DFT results

monoclinic HfPdTe<sub>4</sub> in P2/m was studied in rev-vdW-DF2, where its conventional cell volume equals 175.4 Å³, its number of formula units Z equals 1 and its volume per atom equals 29.24 Å³. Within HSE06, Ga2GeS in I-42d is found to have a conventional cell volume (Z = 4) of 357.0 Å³. Within r2SCAN, tetragonal YZnCuSi<sub>2</sub> in I-4m2 is found to have a conventional cell volume (10 atoms) of 162.7 Å³. orthorhombic TlSrPS<sub>4</sub> in Pnma was studied in r²SCAN+rVV10, where its conventional cell volume (28 atoms) equals 708.7 Å³. tetragonal Cu<sub>2</sub>MnGaSe<sub>4</sub> in I-4 was studied in PET-OMat-S (machine-learned potential), where its conventional cell volume equals 358.9 Å³, its number of atoms in the cell equals 16 and its volume per atom equals 22.43 Å³. Within PBEsol, cubic platinum in Fm-3m is found to have a conventional cell volume of 59.89 Å³ and a number of atoms in the cell of 4. Within PBEsol, orthorhombic AlRhPdZn in Imm2 is found to have a conventional cell volume of 107.5 Å³ and a number of atoms in the cell of 8. trigonal CoAu<sub>2</sub>InSn in P3m1 was studied in PET-OMat-S (machine-learned potential), where its conventional cell volume (Z = 1) equals 104.5 Å³. ZnHg3S4 in Amm2 was studied in r2SCAN, where its conventional cell volume equals 388.3 Å³ and its number of formula units Z equals 2. tetragonal Li<sub>4</sub>Mg<sub>2</sub>HgGa in P-4m2 was studied in r2SCAN, where its conventional cell volume equals 141.4 Å³ and its number of formula units Z equals 1. orthorhombic C<sub>2</sub>H<sub>6</sub>MnO<sub>6</sub>S in Fddd was studied in r²SCAN+U+rVV10, where its conventional cell volume (256 atoms) equals 2301 Å³. Within r2SCAN, Mg3Sn5 in Pmmm is found to have a conventional cell volume (Z = 1) of 195.4 Å³. Within LDA, orthorhombic Hf<sub>2</sub>SeS in Imm2 is found to have a conventional cell volume of 139.4 Å³ and a number of formula units Z of 2. Within PET-MAD-S 1.6+D3(BJ) (machine-learned potential), monoclinic C<sub>10</sub>H<sub>4</sub>N<sub>4</sub>S<sub>4</sub> in P2<sub>1</sub>/c is found to have a conventional cell volume (44 atoms) of 578.0 Å³. Within r2SCAN, CuRh₂ErB in P4/mmm, #123 is found to have a conventional cell volume (Z = 1) of 70.65 Å³. Within r2SCAN, PdAg2Cd in P4/mmm is found to have a conventional cell volume (4 atoms) of 68.28 Å³. cubic BST50 in Fm-3m was studied in PBEsol+U, where its conventional cell volume equals 499.7 Å³, its number of atoms in the cell equals 40 and its volume per atom equals 12.49 Å³. Within PET-OMat-S (machine-learned potential), orthorhombic ZrTiSi<sub>2</sub> in Pmmn is found to have a conventional cell volume (8 atoms) of 133.9 Å³. Within rVV10, C6N6S3 in P21/m is found to have a conventional cell volume of 485.0 Å³ and a number of atoms in the cell of 30. monoclinic Co<sub>9</sub>Ag<sub>2</sub>Cu in Pm was studied in PBEsol, where its conventional cell volume equals 138.8 Å³ and its number of formula units Z equals 1. Within r2SCAN, rhombohedral Zn<sub>3</sub>Al<sub>2</sub>S<sub>6</sub> in R3 is found to have a conventional cell volume (hexagonal axes, 33 atoms) of 682.8 Å³. Within PBE+D3(BJ), trigonal ZrTiBr<sub>3</sub>Cl<sub>3</sub> in P31m is found to have a conventional cell volume (8 atoms) of 219.0 Å³. tetragonal RhPtGaAl in P4mm was studied in r2SCAN, where its conventional cell volume (Z = 1) equals 55.96 Å³ and its volume per atom equals 13.99 Å³. Within PET-MAD-S 1.6 (machine-learned potential), cubic Rh<sub>7</sub>Ga in Fm-3m is found to have a conventional cell volume of 437.7 Å³, a number of atoms in the cell of 32 and a volume per atom of 13.68 Å³.